First-principles data

When Ba2YInS5 (Cmc21) (at 600 K) is calculated with r2SCAN+rVV10, the single-grain lattice thermal conductivity κ_l (a axis, 100 nm grain) is 1.6 W/(m K), the b-axis lattice thermal conductivity of a single 100 nm grain is 0.55 W/(m K) and the intragrain lattice thermal conductivity along c for a grain size of 100 nm is 0.73 W/(m K).